Computed values

* Li6Zn3N4 (space group #164): DFT (r2SCAN) unit cell volume 127.8 Å³, number of formula units Z 1
* InSeS2 (space group #1): rVV10 cell volume V (8 atoms) 213.7 Å³
* La6FeGa2 (space group P-62m): DFT (r2SCAN) conventional cell volume (Z = 1) 265.3 Å³, volume per atom 29.48 Å³
* (C6H16O2N4)F2 (space group #14): HSE06+D3 unit cell volume 499.2 Å³, number of atoms in the cell 60
* Sr3In2(PO4)4 (space group #14): hybrid DFT (HSE06) conventional cell volume 689.0 Å³, number of atoms in the cell 50
* Ta2W4Nb (space group #166): hybrid DFT (HSE06) cell volume V (hexagonal axes) 347.7 Å³, number of formula units Z 3
* SrCaTi2N4 (space group #99): r²SCAN0 volume of the unit cell 110.3 Å³, number of formula units Z 1, volume per atom 13.79 Å³
* Pd (space group #229): DFT (r2SCAN) unit cell volume 30.37 Å³, number of atoms in the cell 2
* omega-phase Ti: DFT (r2SCAN) volume of the conventional unit cell (3 atoms) 51.04 Å³, volume per atom 17.01 Å³
* Cu4TiSe4 (space group P-43m): hybrid DFT (HSE06) unit-cell volume 181.9 Å³, number of formula units Z 1, volume per atom 20.21 Å³
* W2Mo2Si7Ge (space group I4mm): AM05 volume of the unit cell 322.0 Å³, number of atoms in the cell 24
* Li4Al3GaSe8 (space group I-4m2): DFT (r2SCAN) unit-cell volume 733.1 Å³, number of formula units Z 2, volume per atom 22.91 Å³
* Ba3InN (space group #221): DFT-PBEsol volume of the unit cell (Z = 1) 165.1 Å³
* HgMnF4 (space group #109): DFT (r2SCAN) cell volume 351.8 Å³, number of atoms in the cell 24
* Li2TiO3 (space group #71): rigid-ion Morse (force field) unit cell volume 106.0 Å³, number of atoms in the cell 12
* YBiAl2O6 (space group #146): hybrid DFT (HSE06) unit cell volume (hexagonal axes, 30 atoms) 315.3 Å³
* MnO2 (space group #164): r²SCAN+U unit cell volume 111.6 Å³, number of formula units Z 4
* CuV6O15 (space group #42): DFT (r2SCAN) unit-cell volume 4580 Å³, number of formula units Z 16
* Al2S3 (space group #12): DFT-PBEsol unit cell volume 354.0 Å³, number of formula units Z 4
* LaCu2Ga2 (space group #129): PET-OMat-S (machine-learned potential) unit-cell volume (10 atoms) 186.4 Å³
* Dy3Sc8Ni4 (space group #225): DFT-PBE volume of the conventional unit cell (Z = 8) 2502 Å³
* BaCu2As2 (space group #12): RPBE unit cell volume 221.3 Å³, number of formula units Z 2
* La3NOSe2 (space group C2/m): DFT (r2SCAN) unit-cell volume (Z = 4) 679.4 Å³, volume per atom 24.26 Å³
* InHf2S4 (space group #63): DFT (r2SCAN) unit cell volume (Z = 4) 597.0 Å³